DFT results

* rhombohedral Na3MgF6 (R-3, #148): DFT-r2SCAN magnetic moment per formula unit 1.0 μB
* BaPdSn3 (I4mm): DFT-r2SCAN magnetic moment per formula unit 0.00 μB
* tetragonal CuAlSn2 (I4/mmm, #139): DFT-r2SCAN magnetic moment per formula unit 0.00 μB
* Hf3Co4As4 (Pm): DFT-r2SCAN magnetic moment per formula unit 3.53 μB
* FeNbO4 (Cmmm): DFT-PBEsol magnetic moment per formula unit 0.00 μB
* Ti2CuZn (Cmmm): r2SCAN+rVV10 (remark: another spin order may be lower) magnetic moment per formula unit 1.68 μB
* tetragonal CrTiTaO6 (P42nm, #102): r2SCAN+U magnetic moment per formula unit 0.00 μB
* monoclinic arsenic triselenide (P21/c, #14): r2SCAN+rVV10 magnetic moment per formula unit 0.00 μB
* CdUO4 (Cmmm): DFT-r2SCAN magnetic moment per formula unit 0.00 μB
* La3CeCu2O8 (Amm2): DFT-PBEsol magnetic moment per formula unit 0.14 μB
* tetragonal Ir2FeNi (I-4m2, #119): DFT-HSE06 magnetic moment per formula unit 4.43 μB
* chalcopyrite zinc germanium phosphide: r2SCAN+rVV10 magnetic moment per formula unit 0.00 μB
* antiperovskite Gd3AlC: PBEsol+SOC (remark: other calculations of this phase find no net moment) magnetic moment per formula unit 21.10 μB
* monoclinic BaPdO(AsO4) (C2/c, #15): DFT-r2SCAN magnetic moment per formula unit 0.00 μB
* monoclinic Cr(OH)2 (C2/m, #12): DFT-r2SCAN magnetic moment per formula unit 0.00 μB
* Mn3Co4Ge6 (Cmm2): DFT-r2SCAN magnetic moment per formula unit 10.4 μB
* VNiCl4I2 (C2/m): rVV10 (remark: another spin order may be lower) magnetic moment per formula unit 2.98 μB
* monoclinic Rb3LiOsO4 (C2/c, #15): DFT-r2SCAN magnetic moment per formula unit 0.00 μB
* Sc3AlO (Pm-3m): DFT-r2SCAN magnetic moment per formula unit 0.00 μB
* monoclinic ScTh2Te4 (C2/m, #12): r2SCAN+rVV10 magnetic moment per formula unit 0.93 μB
* YNiB4 (I4/mmm): r2SCAN+rVV10 magnetic moment per formula unit 0.00 μB
* trigonal Rb2AgBiI6 (P-3m1, #164): r2SCAN+rVV10 magnetic moment per formula unit 0.00 μB
* monoclinic lead thiosilicate (Pb2SiS4) (P21/c, #14): r2SCAN+rVV10 magnetic moment per formula unit 0.00 μB
* monoclinic AlIrV2O8 (C2/m, #12): r2SCAN+U magnetic moment per formula unit 0.00 μB
* K2NiF4-type Sr2ZrO4: DFT-r2SCAN magnetic moment per formula unit 0.00 μB
* cubic GdNi4RhH7 (F-43m, #216): DFT-r2SCAN magnetic moment per formula unit 6.18 μB
* trigonal Fe3Al2Sn (P-3m1, #164): DFT-HSE06 (remark: another spin order may be lower) magnetic moment per formula unit 6.96 μB
* monoclinic RbCuS4 (C2/c, #15): DFT-r2SCAN magnetic moment per formula unit 0.00 μB
* Na2CoNiO4 (P-3m1): DFT (LDA) (remark: another spin order may be lower) magnetic moment per formula unit 1.01 μB
* tetragonal La4Tl3 (I4/mmm, #139): DFT-r2SCAN (remark: the magnetic order is undecided) magnetic moment per formula unit 2.11 μB
* monoclinic La2Pd2Ge (C2/c, #15): DFT-r2SCAN magnetic moment per formula unit 0.00 μB
* orthorhombic CsBaZrF7 (Cmcm, #63): DFT-r2SCAN magnetic moment per formula unit 0.00 μB